| Compound | Space group | Case | lab value | Functional | Result |
|---|---|---|---|---|---|
| GeSe | Cmcm | - | GeSe (orthorhombic, Pnma): band gap = 1.16 eV | HSE06 hybrid DFT | computed E_gap 0.79 eV |
| Al₄As₃Sb | R3m | uniaxial ε_[0001] = +2%, ε_⊥ = 0 | - | GFN1-xTB (tight binding) | strain energy E_s 3.193 meV/atom; uniaxial stress (tension positive) 2.221 GPa |